{"compound": "Nb₅Hf", "space_group": "C2/m, no. 12", "method": "HSE12s+SOC", "V/N [A^3/atom]": 18.6}